Task: estimate the PBEsol+DMFT result for hexagonal VTe₂ in P-6m2 ((0001) in-plane biaxial strain of +1%).
Answer: Sommerfeld coefficient γ 21.534 mJ/(mol K²)